DFT results

Within r2SCAN+rVV10, La4AsTeSe2 (P2/m) is found to have a nearest-neighbour La–Se distance of 3.00 Å, a nearest-neighbour La–As distance of 3.05 Å and a nearest-neighbour La–Te distance of 3.20 Å.
Within DFT (r2SCAN), SrCoSn2 (Cmcm) is found to have a ΔHf of -0.3 eV per atom.